Calculated properties

Nb<sub>2</sub>MoTe<sub>2</sub>Se<sub>4</sub> (R3m); r2SCAN+rVV10 (remark: metallic, and in good metals electrons carry most of the heat); B/G: 1.66; speed of sound (longitudinal): 3.40 km s⁻¹; shear wave velocity: 1.97 km s⁻¹; average sound velocity: 2.18 km s⁻¹; Debye characteristic temperature: 227 K; κ<sub>min</sub>: 0.50 W/m·K
LiBe7Sn8As16 (I-4); r2SCANh; ΔH<sub>f</sub>: -0.24 eV atom⁻¹